Simulation summary

| crystal | symmetry | method | remark | result |
|---|---|---|---|---|
| orthorhombic Pb4Se3Te | Imm2 | PBEsol | - | cell volume V 578.2 Å³; number of formula units Z 2; volume per atom 36.14 Å³ |
| Cr3Ni | P4/mmm | r2SCAN | - | cell volume 50.52 Å³; number of atoms in the cell 4 |
| tetragonal Mg2Ni4ZnGe3 | P-4m2 | r2SCAN | - | unit cell volume (Z = 1) 146.0 Å³ |
| HfZnAl2 | P4/mmm | PBEsol | - | unit cell volume 64.63 Å³; number of atoms in the cell 4 |
| orthorhombic aluminum phosphide (AlP) | Cmc21 | LDA | - | conventional cell volume 159.8 Å³; number of formula units Z 4 |
| rhombohedral zirconium carbosulfide (Zr2CS) | R3m | SCAN | - | volume of the conventional unit cell (hexagonal axes) 185.2 Å³; number of atoms in the cell 12 |
| tetragonal V4MoPt5 | P4/mmm | CHGNet 0.3.0 (machine-learned potential) | - | unit cell volume (10 atoms) 145.6 Å³ |
| rhombohedral Fe3AlO6 | R-3 | r2SCAN | - | unit-cell volume (hexagonal axes) 579.0 Å³; number of formula units Z 6 |
| hexagonal SmCo3B2 | P6/mmm | OFR2 | doubtful | unit-cell volume 64.39 Å³; number of atoms in the cell 6; volume per atom 10.73 Å³ |
| hexagonal ZrMoN2 | P-6m2 | optB88-vdW | - | volume of the unit cell 51.75 Å³; number of atoms in the cell 4 |
| trigonal Al2Si9C9O4 | P3m1 | r2SCAN+rVV10 | - | volume of the conventional unit cell (24 atoms) 239.0 Å³ |
| HfFeGe | P-62m | PET-MAD-S 1.6 (machine-learned potential) | - | volume of the conventional unit cell 134.4 Å³; number of atoms in the cell 9 |
| Sr6MgCu | Amm2 | r2SCAN | - | cell volume (16 atoms) 736.3 Å³ |
| BaCaTi2O6 | I-42m | MACE-MPA-0 (machine-learned potential) | - | cell volume 247.8 Å³; number of formula units Z 2 |
| orthorhombic AgAu2Sn2 | Immm | r2SCAN | - | unit cell volume 225.7 Å³; number of formula units Z 2 |
| tetragonal ScTiCu | P4/nmm | HISS | - | unit cell volume (6 atoms) 105.0 Å³ |
| β-quartz silica | - | rigid-ion Morse (force field) | - | cell volume (9 atoms) 124.6 Å³ |
| trigonal NaErMgCl6 | P-31c | r2SCAN+rVV10 | - | cell volume 445.3 Å³; number of formula units Z 2; volume per atom 24.74 Å³ |
| trigonal SiGe | P-3m1 | GFN1-xTB (tight binding) | - | cell volume 92.21 Å³; number of atoms in the cell 4; volume per atom 23.05 Å³ |
| rhombohedral Ba4GeSeTe4 | R3m | PBEsol | - | volume of the conventional unit cell (hexagonal axes, Z = 3) 1126 Å³ |
| orthorhombic HfZr2NiRu2Al3 | Amm2 | r2SCAN | - | volume of the conventional unit cell 297.2 Å³; number of formula units Z 2; volume per atom 16.51 Å³ |
| Cu2HgSiS2Se2 | P1 | PBEsol | - | cell volume (8 atoms) 162.5 Å³ |
| trigonal Ca3Mg2Cu2P4 | P-3m1 | PBEsol | - | cell volume V 211.0 Å³; number of atoms in the cell 11; volume per atom 19.18 Å³ |
| rhombohedral KBe6I13 | R-3 | r2SCAN+rVV10 | - | volume of the unit cell (hexagonal axes, Z = 3) 2092 Å³ |